Computed values

Calculations on TaWCSi (P3m1) with PET-MAD-S 1.6 (machine-learned potential) yield a conventional cell volume (4 atoms) of 52.28 Å³. With DFT-HSE06, we obtain for Ni2LaN4 (I4_1/a) a conventional cell volume of 327.9 Å³ and a number of formula units Z of 4. With PW91, we obtain for rhombohedral GaF3 a conventional cell volume (hexagonal axes, 24 atoms) of 299.1 Å³. Calculations on NiPdFeMn (Pmmm) with PET-OMat-S (machine-learned potential) yield a conventional cell volume (4 atoms) of 51.87 Å³. With DFT-PBEsol, we obtain for NiO (Cmc2_1) a conventional cell volume (Z = 4) of 80.93 Å³. Calculations on LiAu2 (P6/mmm) with PET-OMat-S (machine-learned potential) yield a conventional cell volume (3 atoms) of 53.72 Å³. With MACE-MPA-0 (machine-learned potential), we obtain for TaSi5C6 (Pm) a conventional cell volume (12 atoms) of 134.8 Å³. Calculations on Mo3VLiO12 (R3) with r2SCAN+rVV10 yield a conventional cell volume (hexagonal axes, Z = 3) of 592.6 Å³ and a volume per atom of 11.62 Å³.